Simulation summary

We ran rVV10 on TaPt2S5Te in #8 and found that its conventional cell volume is 387.3 Å³ and its number of atoms in the cell is 18.
We ran optPBE-vdW on Sc3Cu3SiGe2 in #189 and found that its conventional cell volume (9 atoms) is 146.6 Å³.
When Ba2SrCaTe4 in #65 is calculated with r²SCAN, the conventional cell volume is 638.4 Å³, the number of formula units Z is 2 and the volume per atom is 39.90 Å³.
We ran HSE on Sc2InGa3N6 in #6 and found that its conventional cell volume (Z = 1) is 126.4 Å³ and its volume per atom is 10.53 Å³.